Mn2TiSe6 (P-3m1) (at 1 GPa) was studied in rMS-RPBEl, where its magnetic moment equals 0.67 μ_B/atom.

GaCoTeO6 (P4_2nm) was studied in r²SCAN+U, where its magnetic moment equals 0.00 μ_B/atom.

GaLuSr2Se5 (Cmc2_1) was studied in DFT (r2SCAN), where its magnetic moment equals 0.00 μ_B/atom.

Within DFT (r2SCAN), TaLi3O4 (P2/c) is found to have a magnetic moment of 0.00 μ_B/atom.

Sn2Zn7K2As8 (P-4m2) was studied in r²SCAN+rVV10, where its magnetic moment equals 0.00 μ_B/atom.

FeHf4S8 (F-43m) was studied in r²SCAN+rVV10, where its magnetic moment equals 0.00 μ_B/atom.

Al4BC (P3m1) was studied in DFT (r2SCAN), where its magnetic moment equals 0.00 μ_B/atom.

Cr5RbS8 (C2/m) was studied in DFT (r2SCAN), where its magnetic moment equals 0.00 μ_B/atom.

Within DFT (r2SCAN), Cu3Pt2Mn (Fddd) is found to have a magnetic moment of 0.00 μ_B/atom.

Within DFT (r2SCAN), NiMoP6 (C2/m) (remark: the magnetic order is undecided) is found to have a magnetic moment of 0.24 μ_B/atom.

Within HSE06+D3, Sc2TeS2 (Immm) is found to have a magnetic moment of 0.00 μ_B/atom.

Eu2VO7C (P-1) was studied in DFT (r2SCAN), where its magnetic moment equals 1.18 μ_B/atom.